DFT results

r2SCAN run on MnZrS3 (space group P21/m, no. 11), evaluated at temperature T = 600 K finished: median free path (heat carriers) = 12 nm, median speed (heat carriers) = 3.0 km/s, median lifetime (heat carriers) = 3.6 ps
r2SCAN run on Li3SrMnN3 (space group R-3, no. 148), evaluated at temperature T = 300 K finished: median free path (heat carriers) = 53 nm, median speed (heat carriers) = 3.8 km/s, median lifetime (heat carriers) = 12 ps
r²SCAN+rVV10 run on SrThP2S8 (space group P42/mbc, no. 135), evaluated at temperature T = 600 K finished: median free path (heat carriers) = 34 nm, median speed (heat carriers) = 2.0 km/s, median lifetime (heat carriers) = 16 ps
r²SCAN+U run on olivine MgCoSiO4, evaluated at temperature T = 600 K finished: median free path (heat carriers) = 9.2 nm, median speed (heat carriers) = 3.9 km/s, median lifetime (heat carriers) = 2.3 ps
r2SCAN run on SrGeF (space group R-3m, no. 166), evaluated at temperature T = 600 K finished: median free path (heat carriers) = 11 nm, median speed (heat carriers) = 2.4 km/s, median lifetime (heat carriers) = 4.3 ps
r²SCAN+U run on Ba2CaCuCr2F14 (space group C2/c), at 300 K finished: median free path (heat carriers) = 13 nm, median speed (heat carriers) = 2.1 km/s, median lifetime (heat carriers) = 5.6 ps
r²SCAN+rVV10 run on ScPSe2S2 (space group P-1, no. 2), evaluated at temperature T = 600 K finished: median free path (heat carriers) = 15 nm, median speed (heat carriers) = 2.0 km/s, median lifetime (heat carriers) = 6.3 ps
r2SCAN run on Cr3Sn2Se8 (space group C2/m, no. 12), evaluated at temperature T = 600 K finished: median free path (heat carriers) = 18 nm, median speed (heat carriers) = 2.0 km/s, median lifetime (heat carriers) = 8.3 ps